Calculated properties

Within PET-MAD-S 1.6 (machine-learned potential), BaF₆SrZn (Imm2, No. 44) is found to have a lowest optical phonon at the zone centre (negative if imaginary) of -146.1 cm⁻¹.
MgCdS2 (R3m) (at 1.5 GPa) was studied in DFT (r2SCAN), where its lowest optical phonon at the zone centre (negative if imaginary) equals 62.12 cm⁻¹, its mean lattice thermal conductivity at 300 K equals 12.20 W/(m K), its lattice thermal conductivity across the c axis at 300 K equals 13.94 W/(m K), its lattice thermal conductivity along the c axis at 300 K equals 8.715 W/(m K) and its mean lattice thermal conductivity at 300 K with a single isotope of each element equals 12.65 W/(m K).